[r2SCAN+U] spinel Cr2CdO4: mean on-site interatomic force constant (IFC) for Cd = 175 N/m, mean on-site interatomic force constant (IFC) for Cr = 361 N/m, mean on-site interatomic force constant (IFC) for O = 233 N/m
[DFT-r2SCAN] CaCu2GeS4 [I-42m]: E_f = -0.87 eV per atom
[r2SCAN+U] CrAlGeO6 [P42nm], 600 K: third-order anharmonic force in classically sampled thermal configurations as a percent of the harmonic force = 19, four-phonon percentage of the total scattering rate of heat-carrying phonons = 6, tunnelling contribution as a percentage of thermal conductivity = 12
[DFT-r2SCAN] AuCu8Ni2 [C2/m]: resistivity–mean free path product along the worst axis = 9.28 ×10⁻¹⁶ Ω m²